DFT results

We ran rigid-ion Morse (force field) on ZnTiO3 [R32] and found that its total energy with respect to the R3̄ configuration with 25% unlike-atom pairs is -2.380 meV atom⁻¹.